Within DFT (PBEsol), TaRhNi2 in P4/mmm, No. 123 is found to have a volume of the conventional unit cell of 50.93 Å³ and a number of formula units Z of 1.